crystal & space group & functional & net magnetization [μB/atom] \\
\hline
Cu2ZnO4 & Fd-3m & DFT (r2SCAN) & 0.57 \\
CsGaSe2 & C2/c & DFT (r2SCAN) & 0.00 \\
CrCo2Sn & Fm-3m & optB86b-vdW & 1.00 \\
chalcopyrite CuBSe2 & - & DFT (r2SCAN) & 0.00 \\